[r2SCAN] Y2Ni17 (space group P63/mmc, hexagonal): enthalpy of formation = -0.2 eV/atom
[r2SCAN+U] LiBa4MnWTeO12 (space group Cm, monoclinic): elastic shear modulus = 63 GPa, modulus of elasticity in tension = 158 GPa
[HSE06] zinc-blende GaAs (space group F-43m), Cu on Ga's site next to Si on Ga's site: association energy for Fermi level at the valence band maximum (positive means attraction) = 0.21 eV, association energy for Fermi level in the middle of the gap (positive means attraction) = 0.61 eV, association energy for Fermi level at the conduction band minimum (positive means attraction) = 0.61 eV, association energy for neutral pair from neutral constituents (positive means attraction) = 1.56 eV
[r2SCAN+rVV10] KBiCl6 (space group P1, triclinic): electron DOS mass mde = 13 m0, effective density of states at the conduction band edge at 300 K = 1.1e+21 cm^-3, energy offset of the second conduction band from the first = 1.32 eV, effective hole mass = 1.9 m0, density-of-states mass md* for holes = 3.6 m0, hole effective density of states (Nv) at 300 K = 1.7e+20 cm^-3
[HSE06] W2Co3Al (space group Cmmm, orthorhombic): calculated bandgap energy = 0.0 eV
[r2SCAN with HSE06 band edges] CaB2C2 (space group I4/mcm), Si on B's site, in the growth that favours it most: ΔEf(q = +1) with the Fermi energy at the VBM = 0.76 eV, ΔEf(q = 0) with the Fermi energy at the VBM = 1.73 eV
[r2SCAN+rVV10] P4/mmm TaRu(101) on Pm-3m SrMnO3(110): shortest nearest-neighbour distance across the interface = 1.82 angstrom, interface dipole = -0.881 eV
[r2SCAN+rVV10] HfS2 (0001)/AlNbO4 (001): ideal work of separation (W_sep) = 0.314 J/m^2, shortest nearest-neighbour distance across the interface = 3.08 angstrom, interface dipole = -0.134 eV
[r2SCAN] SmAlO3 (space group Pnma): a-axis electron effective mass = 0.58 m0, electron m* (∥ b) = 0.97 m0, electron effective mass me* along the c direction = 1.2 m0
[r2SCAN] Ti6CS2 (space group C2/m, monoclinic) (remark: metallic, and in good metals electrons carry most of the heat): Pugh's ratio B/G = 1.79, longitudinal speed of sound = 7.58 km/s, transverse elastic wave velocity vt = 4.29 km/s, Debye velocity = 4.77 km/s, Debye temperature θD = 592 K, minimal lattice thermal conductivity (k_min) = 1.6 W/m-K
[r2SCAN+rVV10] Pb3YbSn2S8 (space group P1, triclinic), (01-1) surface (remark: perhaps lowered by a distortion): E_surf = 0.4 J/m^2
[r2SCAN+rVV10 shifted to the HSE06 gap] Cs2RuBr2Cl4 (space group I4/mmm, tetragonal): ordinary index no at 589 nm (E ⊥ c) = 1.94, real part of the refractive index for E ∥ c at 589 nm = 1.99
[r2SCAN] NbW4Ir5 (space group P4/mmm) (remark: metallic, and in good metals electrons carry most of the heat): Pugh's ratio B/G = 1.82, longitudinal speed of sound = 5.47 km/s, transverse elastic wave velocity vt = 3.08 km/s, Debye velocity = 3.43 km/s, Debye temperature θD = 413 K, minimal lattice thermal conductivity (k_min) = 1.1 W/m-K
[r2SCAN] MgNiIrIn (space group F-43m): volume-specific absorption cross-section σ_abs/V of a small sphere in H₂O (400–700 nm) = 23 μm²/μm³, volume-specific absorption cross-section σ_abs/V of a small sphere in H₂O (700–1350 nm) = 5.5 μm²/μm³
[r2SCAN] Y3Pd7Ge2 (space group I4/mmm, tetragonal): unscreened Drude ħω_p = 3.56 eV, lowest principal unscreened plasma frequency = 3.06 eV, lowest volume plasmon energy Ep = 11.96 eV, solar absorptance at zero transmittance = 46 %, T_vis of a 10 nm film = 24 %, width of the hyperbolic frequency range = 0.00 eV
[r2SCAN] barium indium niobate (space group Fm-3m, cubic): D_calc = 6.70 g/cm³, decomposition energy (negative if stable) = -61 meV/atom, atomization energy per atom = 5.90 eV/atom